Computed values

Calculations on monoclinic In2Ba3P4 [C2/c, monoclinic] with r2SCAN+rVV10 yield a volume of the conventional unit cell of 1077 Å³ and a number of formula units Z of 4.
Calculations on monoclinic AlCo3Si5 [C2/c, monoclinic] with DFT-r2SCAN yield a cell volume V of 463.0 Å³ and a number of atoms in the cell of 36.
With TPSS, we obtain for ScAlN2 [R-3m] a cell volume (hexagonal axes) of 119.4 Å³ and a number of atoms in the cell of 12.
Calculations on rhombohedral RhGdH6 [R-3m, rhombohedral] with DFT-r2SCAN yield a conventional cell volume (hexagonal axes, 24 atoms) of 201.0 Å³.
Calculations on BaCu8As4 [I4/m] with DFT-r2SCAN yield a unit cell volume (Z = 2) of 427.2 Å³.
Calculations on monoclinic Pr2Te4O11 [C2/c, monoclinic] with r2SCAN+D4 yield a unit cell volume (68 atoms) of 1051 Å³.
With DFT-r2SCAN, we obtain for tetragonal ordered Cu2Te0.5Se2.5 [I4/m, tetragonal] a unit cell volume (20 atoms) of 372.5 Å³ and a volume per atom of 18.63 Å³.
With DFT-r2SCAN, we obtain for A15 Mo3Si [Pm-3n, cubic] a volume of the unit cell (Z = 2) of 116.6 Å³ and a volume per atom of 14.57 Å³.
With rVV10, we obtain for InSCl [P21/m] (remark: doubtful: it relaxed to a cell whose proportions differ from the given one's by over 8%) a volume of the unit cell of 157.2 Å³ and a number of atoms in the cell of 6.
With DFT-r2SCAN, we obtain for monoclinic ULu2O6 [P2/c, monoclinic] a cell volume of 434.5 Å³, a number of atoms in the cell of 36 and a volume per atom of 12.07 Å³.
Calculations on cubic AlCoRuNb [F-43m, cubic] with MS-PBEl yield a unit cell volume of 224.0 Å³, a number of atoms in the cell of 16 and a volume per atom of 14.00 Å³.
Calculations on AlGaO3 [Cmc21] with SevenNet-l3i5+D3(BJ) (machine-learned potential) yield a cell volume (Z = 4) of 201.2 Å³.